First-principles data

Compound & Space group & Case & Method & Remark & Result \\
\hline
rhombohedral NbKSe$_{3}$ & R$\bar{3}$, #148 & - & MACE-MPA-0 (machine-learned potential) & doubtful; without LO-TO splitting & highest-frequency Γ mode without LO–TO splitting 230 cm⁻¹ \\
CrB-type manganese monoboride & - & chromium dopant on a manganese site, 1 in 12 & r2SCAN meta-GGA & - & electronic density of states near the Fermi level (within about 0.4 eV) 0.381 states/eV per atom; spin polarization near E$_{F}$ 15.80 %; total spin magnetic moment of the cell 24.13 μ_B; largest local spin magnetic moment μ$_{spin}$ 2.359 μ_B \\
trigonal PaHgBaBr$_{6}$ & P$\bar{3}$1c, #163 & - & r2SCAN+rVV10 shifted to the HSE06 gap & - & direct optical absorption onset E$_{onset}$ at 1 μm⁻¹ 3.60 eV; calculated absorption onset relative to the band gap 0.85 eV; direct optical absorption onset E$_{onset}$ at 10 μm⁻¹ 4.16 eV; direct optical absorption coefficient α at λ = 589 nm 0.00 per μm; maximum theoretical PV efficiency for a 0.5-micrometer-thick absorber (direct absorption only) 1.1 % \\
monoclinic NiTlSO$_{4}$ & P2$_{1}$/m, #11 & - & r2SCAN+U & - & thallium 6s occupation number per atom 1.9; normalized first moment of the occupied Tl 6s projected density of states about the VBM -5.35 eV; thallium 6p occupation number per atom 0.7; normalized first moment of the occupied Tl 6p projected density of states about the VBM -3.62 eV; nickel 3d occupation number per atom 8.7; normalized first moment of the occupied Ni 3d projected density of states about the VBM -1.82 eV \\